Computed values

Crystal; Space group; Theory; Net magnetic moment [μB per atom]
monoclinic Na3BaIO6; C2; DFT-r2SCAN; 0.00
rhombohedral CaMg4Sb2Te2; R-3m; optB86b-vdW; 0.00
orthorhombic BaSiOS2; P212121; r2SCAN+rVV10; 0.00
2H-AuAlO2; -; DFT-HSE06; 0.00
tetragonal Tl3CrCl5; I4/mcm; DFT-PBE; 0.00
cubic K2Ge2O5 (potassium digermanate); P-43m; DFT-r2SCAN; 0.00
hexagonal ReIr3; P63/mmc; DFT-PBE; 0.00
rhombohedral MgTeS3O12; R3; DFT-r2SCAN; 0.00
cubic Y2PdAl; Fm-3m; DFT-r2SCAN; 0.00
rhombohedral Mo3Re2Os2C4; R3m; DFT-r2SCAN; 0.00
tetragonal La4Pt2Au; I-42d; DFT-PBEsol; 0.00
orthorhombic Na2SrSbH; Pmma; r2SCAN+rVV10; 0.00